Task: estimate the BLYP result for lanthanum monoantimonide (LaSb) (P4/mmm, #123).
Answer: cell volume V (2 atoms) 66.59 Å³

Q: What does r2SCAN+rVV10 give for MoSeCl3 (C2/c, #15)?
A: The cell volume V (Z = 8) is 969.6 Å³.

Q: What does r2SCAN+U give for Sr2FeInO5 (Ima2)?
A: The unit cell volume (Z = 4) is 511.2 Å³ and the volume per atom is 14.20 Å³.

Task: estimate the PET-MAD-S 1.6 (machine-learned potential) result for In6As5Sb (Pm, #6).
Answer: volume of the conventional unit cell (12 atoms) 353.1 Å³

Q: What does r2SCAN meta-GGA give for BiAuSr (Cmc2_1, #36)?
A: The cell volume V (12 atoms) is 359.0 Å³ and the volume per atom is 29.91 Å³.

Q: What does r2SCAN+rVV10 give for Rb2HfI6 (P-3m1)?
A: The unit-cell volume (9 atoms) is 374.4 Å³.

Q: What does HSE06 hybrid DFT give for SrCaS2O8 (Pmmn, #59)?
A: The unit-cell volume (48 atoms) is 663.4 Å³.

Q: What does PET-OMat-S (machine-learned potential) give for TaRuC2 (P4/mmm)?
A: The unit cell volume (Z = 1) is 42.68 Å³.

Task: estimate the DFT (PBEsol) result for SnVZr (P4/nmm, #129).
Answer: unit cell volume (Z = 2) 114.1 Å³ and volume per atom 19.01 Å³

Task: estimate the r2SCAN meta-GGA result for Zn2Ir4CoSiB2 (P4/mbm, #127).
Answer: cell volume (Z = 2) 236.8 Å³

Task: estimate the PET-OMat-S (machine-learned potential) result for AlGa5Sb4As2 (P1, #1).
Answer: unit cell volume (12 atoms) 334.4 Å³

Task: estimate the r2SCAN meta-GGA result for Cu3K2RbP2 (R-3m, #166).
Answer: volume of the conventional unit cell (hexagonal axes, Z = 3) 568.0 Å³